orthorhombic Ir₂Te₃Se₃ (space group Fdd2) by r²SCAN+rVV10 -> net moment per formula unit 0.00 μB
trigonal Dy₂O₂Se (space group P-3m1) by r2SCAN (remark: 4f moments left out) -> total spin moment 0.00 μB/formula unit
triclinic Sb₂Si₂O₇ (space group P-1) by r2SCAN -> total magnetic moment per formula unit 0.00 μB
Eu2Sn3O8 (space group C2/m) by r2SCAN -> net moment 0.00 μB/formula unit
cubic ZrTaFe₂ (space group Fm-3m) by r2SCAN -> net magnetic moment 0.00 μB per formula unit
TiW4C5 (space group R-3m) by PBE -> total magnetic moment 0.00 μB per formula unit
cubic Ba₂YAuO₆ (space group Fm-3m) by r2SCAN -> magnetic moment 0.00 μB per formula unit
tetragonal Zr₃Ag₄ (space group I4/mmm) by r2SCAN (remark: the magnetic order is undecided) -> net moment per formula unit 0.00 μB
cubic Ni₃InH (space group Pm-3m) by r2SCAN -> total spin moment per formula unit 0.00 μB
triclinic Ba₇Zn₂Bi (space group P1) by r2SCAN -> total magnetic moment 0.00 μB per formula unit
hexagonal CrH (space group P63/mmc) by r2SCAN (remark: in its own antiferromagnetic order) -> total magnetic moment 0.00 μB/formula unit
tetragonal Be₇ZnSn₈Sb₁₆ (space group I-4) by r2SCAN -> total spin moment 0.00 μB/formula unit
ScAlO3 (space group C2/m) by r²SCAN+rVV10 -> net magnetic moment per f.u. 0.00 μB
hexagonal CoCu₃ (space group P-6m2) by PBEsol (remark: other calculations of this phase find no net moment) -> net magnetic moment 1.58 μB/formula unit
rhombohedral Ba₃Tm₄O₉ (space group R32) by r2SCAN (remark: 4f moments left out) -> total spin moment 0.00 μB/formula unit
trigonal Cd₄Mn₂S₃Se₃ (space group P3m1) by PBEsol0 (remark: another spin order may be lower) -> total spin moment 10.00 μB/formula unit
tetragonal VFe₂As (space group I4/mmm) by PBE -> net moment per formula unit 0.00 μB
Heusler MnCo₂Ge by PBE -> net moment per formula unit 5.00 μB
Nb5Sb4 (space group I4/m) by PBEsol -> total magnetic moment 0.00 μB per formula unit
tetragonal Tl₂MgSnS₄ (space group I-42m) by r2SCAN -> net moment per formula unit 0.00 μB
Rb2K4Ni2O5 (space group P42/mnm) by PBE+U -> magnetic moment per formula unit 0.00 μB
cubic TcSi (space group Pm-3m) by PBE -> magnetic moment 0.00 μB per formula unit
Na2NbF7 (space group C2/c) by r2SCAN -> total spin moment 0.00 μB per formula unit
C15 NbCo₂ by PBE (remark: doubtful) -> net moment 0.44 μB/formula unit